Sr2CrReO6 (space group Fm-3m) by r2SCAN → energy above the convex hull 0.0 meV per atom, cohesive energy 5.77 eV per atom, DOS at the Fermi level 0.26 per eV per atom, Sommerfeld constant without mass enhancement 6.0 mJ/(mol K²), mass per unit volume 7.11 g/cm³, formation energy with SOC -2.602 eV per atom
Pd3Pt12Cu (space group P4/mmm) by r2SCAN → energy above the convex hull 1 meV per atom, cohesive energy 5.33 eV per atom, DOS at the Fermi level 1.42 per eV per atom, Sommerfeld constant without mass enhancement 53.6 mJ/(mol K²), mass per unit volume 18.88 g/cm³, formation energy with SOC -0.057 eV per atom